{"compound": "Ti4AgC3", "space_group": "P63/mmc", "method": "PBEsol", "cell volume V [Å³]": 190.1, "number of atoms in the cell": 16}
{"compound": "Pb₆SSe₂Te₃", "space_group": "C2", "method": "PET-OMAD-S (machine-learned potential)", "conventional cell volume (24 atoms) [Å³]": 730.8, "volume per atom [Å³]": 30.45}